Simulation summary

r2SCAN+rVV10 gives Sn₅GeSb₄ (I4/mmm, #139) a formation energy relative to the convex hull of 70 meV atom⁻¹, a crystal binding energy relative to isolated atoms of 3.20 eV/atom, a Fermi-level density of states of 0.44 per eV per atom, a bare linear specific-heat coefficient γ_b of 10.4 mJ/(mol K²), a mass per unit volume of 6.97 g/cm^3 and a formation energy with SOC of 0.061 eV/atom.

r2SCAN predicts that GaFeV₂ (Ama2, #40) has a formation energy relative to the convex hull of 51 meV atom⁻¹, a crystal binding energy relative to isolated atoms of 4.39 eV/atom, a Fermi-level density of states of 0.48 per eV per atom, a bare linear specific-heat coefficient γ_b of 4.48 mJ/(mol K²) and a mass per unit volume of 7.35 g/cm^3.

r2SCAN predicts that Ir₂TaHfSr (I4̄m2, #119) has a formation energy relative to the convex hull of 24 meV atom⁻¹, a crystal binding energy relative to isolated atoms of 6.74 eV/atom, a Fermi-level density of states of 0.60 per eV per atom, a bare linear specific-heat coefficient γ_b of 7.10 mJ/(mol K²), a mass per unit volume of 12.63 g/cm^3 and a formation energy with SOC of -0.673 eV/atom.

r2SCAN+rVV10 gives K₅Sb₂As₂ (C2/m, #12) a formation energy relative to the convex hull of 14 meV atom⁻¹, a crystal binding energy relative to isolated atoms of 2.38 eV/atom, a Fermi-level density of states of 0.17 per eV per atom, a bare linear specific-heat coefficient γ_b of 3.69 mJ/(mol K²), a mass per unit volume of 3.11 g/cm^3 and a formation energy with SOC of -0.567 eV/atom.